Computed values

Sr3(BO3)P [P63/mmc]; r²SCAN; Fröhlich coupling α of the electrons: 1.49; binding of the electrons' large polaron: 64.3 meV; mass of the electrons' large polaron: 0.415 mₑ; Fröhlich coupling α of the holes: 4.05; binding of the holes' large polaron: 183.7 meV; mean energy of the longitudinal polar phonons: 43 meV
ErInO3 [R3c]; r²SCAN; Fröhlich coupling α of the electrons: 1.41; binding of the electrons' large polaron: 100.6 meV; mass of the electrons' large polaron: 0.467 mₑ; Fröhlich coupling α of the holes: 3.64; binding of the holes' large polaron: 268.4 meV